LiAgNpBr<sub>6</sub> [P-31c, no. 163] / HSE / calculated minimum vertical gap between the valence and conduction bands: 2.61 eV
ThVN<sub>3</sub> [P1, no. 1] / r²SCAN / calculated minimum vertical gap between the valence and conduction bands: 1.36 eV / calculated E<sub>g</sub>^SOC: 1.21 eV